Simulation summary

compound, space group, theory, remark, result
Ti₂TaSi₂, "P4/mbm, no. 127", r2SCAN, -, total spin moment 0.00 μB per formula unit
HfPd₁₂Ge₃, "P4/mmm, no. 123", r2SCAN, -, magnetic moment 0.00 μB per formula unit
YBiO4, I41/a, r²SCAN+rVV10, -, total magnetic moment 0.00 μB/formula unit
ThCr2Si2-type PrCo₂P₂, -, r2SCAN, 4f moments left out, magnetic moment 1.71 μB/formula unit